r²SCAN predicts that K4BiIn3O8 [R-3m] has an enthalpy of formation of -1.69 eV atom⁻¹. r2SCAN+U predicts that the rubidium nickel chromium oxide RbNiCr₂O₈ [P3̄] has an enthalpy of formation of -1.60 eV atom⁻¹. r2SCAN+rVV10 gives the lutetium bismuth sulfide LuBiS₃ [Pnma] an enthalpy of formation of -1.38 eV atom⁻¹. r2SCAN+rVV10 predicts that the potassium silver indium selenide K₂AgIn₃Se₆ [C2/c] has an enthalpy of formation of -0.91 eV atom⁻¹. r²SCAN gives a disordered solid solution of ScₓZr₁₋ₓAu₃ (x = 0.75) [Pmmn] an enthalpy of formation of -0.65 eV atom⁻¹. r2SCAN+SOC gives intermetallic MgPtPdSn [F4̄3m] an enthalpy of formation of -0.65 eV atom⁻¹. SCAN predicts that the calcium indium germanide CaIn₂Ge₂ [P3̄m1] has an enthalpy of formation of -0.35 eV atom⁻¹. r2SCAN+rVV10 gives the cesium rubidium cadmium chloride CsRb₂Cd₂Cl₇ [I4/mmm] an enthalpy of formation of -1.92 eV atom⁻¹. r²SCAN gives IrAu3 [I4/mmm] an enthalpy of formation of 0.39 eV atom⁻¹. r2SCAN+SOC gives the rubidium copper hafnium telluride Rb₂Cu₂HfTe₄ [C2/m] (remark: doubtful: it includes the strain energy of another functional's geometry) an enthalpy of formation of -0.84 eV atom⁻¹. r2SCAN+SOC gives intermetallic MoIr₃ [P6₃/mmc] an enthalpy of formation of -0.35 eV atom⁻¹. r²SCAN gives intermetallic Sc₂Au₂Ga [P4/mbm] an enthalpy of formation of -0.74 eV atom⁻¹.